Crystal, Symmetry, Theory, Remark, Result
MgHfO3, R3c, vdW-DF-cx, -, net moment 0.00 μB/formula unit
CuAlF6, P-3, GGA-PBEsol, doubtful; another spin order may be lower, total magnetic moment 0.67 μB per formula unit
CoCuAl, P3m1, WC, doubtful; another spin order may be lower, magnetic moment per formula unit 0.84 μB
TiTa2Te4Se2, P3m1, r²SCAN+rVV10, -, total spin moment 0.00 μB/formula unit
Li6Rh4Pt8Ge3Si3, P4/mmm, r²SCAN+rVV10, -, magnetic moment 0.00 μB/formula unit
V2Au3, P4/nmm, GGA-PBEsol, "doubtful: the cells may be in different spin or electronic states, so their differences needn't come from the stated change; other calculations of this phase find no net moment", magnetic moment per formula unit 0.85 μB
Li2LaAlO4, I-42m, HSE, -, net magnetisation per formula unit 0.00 Bohr magnetons
ScTi4Se8, C2, r²SCAN, -, magnetic moment 0.00 μB per formula unit
LaEuPt2Ge4, Amm2, r²SCAN, -, total magnetic moment 0.00 μB/formula unit
Ba2V3O9, P21, r²SCAN+D3(BJ)-ATM, other calculations of this phase find no net moment, total spin moment 1.00 μB/formula unit
Zr3Cu5, P21, r²SCAN, the magnetic order is undecided, magnetic moment 0.10 μB/formula unit
KNdRu4As4, C2/m, r²SCAN, 4f moments left out, total spin moment 0.00 μB/formula unit